compound	space group	system	expt.	theory	remark	electronic heat capacity coefficient γ [mJ/(mol K²)]
tetragonal ZrNb2W3	P4/mmm	-	-	PBEsol+DMFT	-	14.184
Ni2Al	I4/mcm	-	-	PBEsol+DMFT	-	6.090
tetragonal Ti2HfNbC4	P4mm	-	-	PBEsol+DMFT	-	4.504
orthorhombic Ni5Ge (110) surface	Cmme	film thickness 4.0 Å	-	PBEsol+DMFT	-	80.28
Ta2VN3	Ima2	-	-	PBEsol+DMFT	-	2.220
Fe2PtPdSiGe	P4mm	2 + 2 superlattice	-	PBEsol+DMFT	-	112.38
trigonal VWS3Se	P3m1	-	-	PBEsol+DMFT	-	14.436
tetragonal Ti2Ge	I4/mcm	-	-	PBEsol+DMFT	-	4.548
triclinic ordered RhAl0.5In0.5O4	P-1	-	-	PBEsol+DMFT	-	12.924
orthorhombic La4Ti2Zn2BiAs3O4	Fmm2	-	-	PBEsol+DMFT	-	25.73
hexagonal Mn2N	P6_3/mmc	-	-	PBEsol+DMFT	-	9.780
tetragonal Mo2C	I4/mcm	-	Mo2C (α-Mo2C, orthorhombic, carbon ordered, Pbcn): Sommerfeld coefficient = 6.81 mJ/(mol K²)	PBEsol+DMFT	-	5.160
rhombohedral V2WB6	R-3m	-	-	PBEsol+DMFT	-	12.546
tetragonal Nb2VSi2	P4/mbm	-	-	PBEsol+DMFT	-	13.545
tetragonal Ti4O5	I4/m	-	-	PBEsol+DMFT	-	12.249
rhombohedral NiTeBr	R3m	constrained to the RhTeBr lattice	-	PBEsol+DMFT	-	7.827
tetragonal Ti2WAl	P4/mmm	-	-	PBEsol+DMFT	-	6.000
ZrNbAl4	P6/mmm	-	-	PBEsol+DMFT	-	22.332
trigonal Ba3Nb2SnO9	P-3m1	+2% (10-10) biaxial strain	-	PBEsol+DMFT	-	24.66
Ti2CGe MAX phase	-	+1% (10-10) biaxial strain	unstrained Ti2CGe (MAX phase, P63/mmc): Sommerfeld coefficient = 4.8 mJ/(mol K²) (low-temperature heat capacity)	PBEsol+DMFT	-	5.572
hexagonal Zr6MnSn2	P-62m	under 2 GPa	-	PBEsol+DMFT	-	28.566
monoclinic ordered CoTe0.5Se0.5S	P2_1	2:2 superlattice	-	PBEsol+DMFT	doubtful: the result may owe much to the strain of another method's geometry	10.656
monoclinic Co3Cu2In	C2/m	-	-	PBEsol+DMFT	-	106.92
TiMo2Al2	P4/mbm	-	-	PBEsol+DMFT	-	5.615